Computed values

r2SCAN with HSE06 band edges gives Mn on Nb's site in scheelite LuNbO4 (space group I41/a) (remark: further charges may be stable) a zero-phonon line (ZPL) for hole capture at q = -1 of 2.72 eV, a Franck-Condon shift dFC for capture of a hole by a center of charge -1 of 1.19 eV, a mean phonon energy ħω for hole capture at q = -1 of 58 meV, a lower limit of the Huang-Rhys parameter for hole capture at q = -1 of 20.4, a classical activation barrier to radiationless hole capture at a centre of charge -1 of 0.49 eV and a peak emission energy Eem for hole capture at charge -1 (if radiative) of 1.52 eV.

r2SCAN with HSE06 band edges gives the Ge_B defect in tetragonal sodium borohydride (NaBH₄) (space group P4₂/nmc, no. 137) a zero-phonon line (ZPL) for hole capture at q = -1 of 4.92 eV, a mean phonon energy ħω for hole capture at q = -1 of 86 meV, a lower limit of the Huang-Rhys parameter for hole capture at q = -1 of 15.8, a classical activation barrier to radiationless hole capture at a centre of charge -1 of 2.34 eV and a peak emission energy Eem for hole capture at charge -1 (if radiative) of 3.56 eV.

r2SCAN+rVV10 with HSE06 band edges predicts that the v_Se defect in monoclinic SnAl₄Se₇ (space group Pc, no. 7) (site 2a at 0.37 0.42 0.69) has a ZPL energy for electron capture by the +2 charge state of 2.13 eV, a relaxation energy for electron capture in charge state +2 of 1.39 eV, an average phonon energy for electron capture in charge state +2 of 10 meV, a lower limit on the Huang–Rhys factor for electron capture by a center of charge +2 of 133.3, a classical CC-diagram barrier to nonradiative electron trapping by a defect of charge +2 of 0.10 eV and an emission peak energy for radiative electron capture in charge state +2 of 0.74 eV.

r2SCAN with HSE06 band edges gives S vacancy in Cu2Ga2SeS3 (space group C2) (site 4c at 0.25 0.24 0.25) (remark: further charges may be stable) a zero-phonon line (ZPL) for hole capture at q = -1 of 1.46 eV, a Franck-Condon shift dFC for capture of a hole by a center of charge -1 of 0.32 eV, a mean phonon energy ħω for hole capture at q = -1 of 17 meV, a classical activation barrier to radiationless hole capture at a centre of charge -1 of 1.02 eV, a peak emission energy Eem for hole capture at charge -1 (if radiative) of 1.14 eV and a spectral width of the emission at T = 300 K (h⁺ capture, initial q = -1) of 0.31 eV.

DD-RSH-CAM gives Nb on Al's site in alpha-Al2O3 (space group R-3c) a ZPL energy for electron capture by the +2 charge state of 5.67 eV, a relaxation energy for electron capture in charge state +2 of 1.24 eV, an average phonon energy for electron capture in charge state +2 of 104 meV, a lower limit on the Huang–Rhys factor for electron capture by a center of charge +2 of 12.0, a classical CC-diagram barrier to nonradiative electron trapping by a defect of charge +2 of 3.94 eV and an emission peak energy for radiative electron capture in charge state +2 of 4.43 eV.

DD-RSH-CAM gives the Cᵢ defect in rock-salt magnesium oxide a ZPL energy for electron capture by the +1 charge state of 4.45 eV, a relaxation energy for electron capture in charge state +1 of 1.84 eV, an emission peak energy for radiative electron capture in charge state +1 of 2.60 eV and an emission linewidth at 300 K for electron capture by the +1 charge state of 1.14 eV.

r2SCAN with HSE06 band edges gives the Ba_Cs defect in cubic perovskite cesium calcium fluoride (space group Pm-3m, no. 221) (remark: further charges may be stable) a zero-phonon line (ZPL) for hole capture at q = 0 of 8.19 eV, a Franck-Condon shift dFC for capture of a hole by a center of charge 0 of 1.75 eV, a mean phonon energy ħω for hole capture at q = 0 of 29 meV, a lower limit of the Huang-Rhys parameter for hole capture at q = 0 of 60.6, a classical activation barrier to radiationless hole capture at a centre of charge 0 of 5.94 eV and a peak emission energy Eem for hole capture at charge 0 (if radiative) of 6.44 eV.

r2SCAN with HSE06 band edges gives the P_Nb defect in ferroelectric lithium niobate (remark: further charges may be stable) a ZPL energy for electron capture by the +2 charge state of 3.00 eV, a relaxation energy for electron capture in charge state +2 of 2.32 eV, an average phonon energy for electron capture in charge state +2 of 26 meV, a lower limit on the Huang–Rhys factor for electron capture by a center of charge +2 of 88.0 and a classical CC-diagram barrier to nonradiative electron trapping by a defect of charge +2 of 0.05 eV.

r2SCAN with HSE06 band edges gives interstitial O in CaB4O7 (space group Pmn21) (remark: further charges may be stable) a ZPL energy for electron capture by the 0 charge state of 4.44 eV and a classical CC-diagram barrier to nonradiative electron trapping by a defect of charge 0 of 0.01 eV.

r2SCAN with HSE06 band edges predicts that S vacancy in CoAsS (space group Pmn21) has a ZPL energy for electron capture by the 0 charge state of 0.58 eV, a relaxation energy for electron capture in charge state 0 of 0.05 eV, an emission peak energy for radiative electron capture in charge state 0 of 0.52 eV and an emission linewidth at 300 K for electron capture by the 0 charge state of 0.12 eV.

r2SCAN with HSE06 band edges gives the v_O defect in orthorhombic calcium pyroantimonate (Ca₂Sb₂O₇) (space group Imma, no. 74) (site 8h at 0 0.09 0.27) (remark: further charges may be stable) a zero-phonon line (ZPL) for hole capture at q = 0 of 2.35 eV, a mean phonon energy ħω for hole capture at q = 0 of 52 meV and a classical activation barrier to radiationless hole capture at a centre of charge 0 of 0.22 eV.

r2SCAN with HSE06 band edges gives Zr on Lu's site in LuBiO3 (space group C2/c) (site 4c at 0.25 0.25 0) a zero-phonon line (ZPL) for hole capture at q = 0 of 3.26 eV, a Franck-Condon shift dFC for capture of a hole by a center of charge 0 of 1.54 eV, a mean phonon energy ħω for hole capture at q = 0 of 28 meV, a lower limit of the Huang-Rhys parameter for hole capture at q = 0 of 55.3, a classical activation barrier to radiationless hole capture at a centre of charge 0 of 0.48 eV and a peak emission energy Eem for hole capture at charge 0 (if radiative) of 1.73 eV.